First-principles data

At the DFT (r2SCAN) level, Sc5MgAg3 in P6_3/mcm shows a principal EFG component V_zz at the Mg site of -0.62 ×10²¹ V/m², a η_Q(Mg) of 0.00, an absolute value of the nuclear quadrupole coupling constant of magnesium of 2.98 MHz, a max. NQR freq. (Mg) of 0.893 MHz, a principal EFG component V_zz at the Ag site of 6.27 ×10²¹ V/m² and a η_Q(Ag) of 0.94. According to SevenNet-l3i5 (machine-learned potential), RuPt4 in I4/m has a lowest Γ-point phonon frequency excluding acoustic modes (imaginary reported as negative) of 77.54 cm^-1.